1. Cu2Se3 in Pmn21: r2SCAN+rVV10 formation energy from the elements -0.14 eV atom⁻¹
2. Pd2ZrP2 in No. 164: DFT (r2SCAN) formation energy from the elements -0.90 eV atom⁻¹
3. Ga2RuMn in No. 225: DFT (r2SCAN) formation energy from the elements -0.28 eV atom⁻¹
4. PtLi2 in No. 191: DFT (r2SCAN) formation energy from the elements -0.56 eV atom⁻¹